First-principles data

| compound | space group | case | theory | remark | result | experiment |
|---|---|---|---|---|---|---|
| Sr₇In₃O₂ | Cmmm | - | r²SCAN, harmonic | - | ω_upper/ω_lower of the lowest phonon gap (r2SCAN, 1 if none) 1; r2SCAN zero-point vibrational energy 23.3 meV per atom; harmonic vibrational entropy at 298 K from r2SCAN 505 J/(mol K) | - |
| Zr₄MnPdP₂ | Pm | - | PBEsol+DMFT | - | electronic specific-heat coefficient γ 33.136 mJ/(mol K²) | - |
| Ba₂Se₃ | Cmc2₁ | - | r²SCAN+rVV10 | - | C_v(50 K) 68.5 J/(mol K); C_v(100 K) 103.0 J/(mol K); C_v(200 K) 118.5 J/(mol K); C_v(298 K) 122.0 J/(mol K); C_v(600 K) 124.0 J/(mol K); C_v(1000 K) 124.5 J/(mol K) | - |
| Ca₅MgPd₆ | Immm | - | r²SCAN | - | energy above the ground-state hull 36 meV per atom; cohesive energy 3.70 eV atom⁻¹; electronic density of states at the Fermi level N(E_F) 0.36 per eV per atom; band value of the electronic specific heat coefficient 10.1 mJ/(mol K²); density 5.82 g/cm³ | - |
| marcasite iron disulphide (FeS2) | Pnnm | - | r²SCAN | - | C_v(50 K) 2.7 J/(mol K); C_v(100 K) 18.6 J/(mol K); C_v(200 K) 48.3 J/(mol K); C_v(298 K) 60.9 J/(mol K); C_v(600 K) 71.1 J/(mol K); C_v(1000 K) 73.5 J/(mol K) | heat capacity 62 J/(mol K) (marcasite) |
| (10-10)-oriented WNi₂ surface | P6/mmm | thickness t = 3.5 Å | PBEsol+DMFT | - | electronic specific-heat coefficient γ 28.650 mJ/(mol K²) | - |
| V₈NiPd | Cmmm | - | PBEsol+DMFT | - | electronic specific-heat coefficient γ 37.27 mJ/(mol K²) | - |
| amorphous Co₀.₈₄Hf₀.₁₆ | - | - | r²SCAN | a learned potential made the glass; some cells are partly ordered | phonon contribution to the entropy at 300 K 3.85 k_B per atom; zero-point vibrational energy (ZPVE) 33.4 meV per atom | - |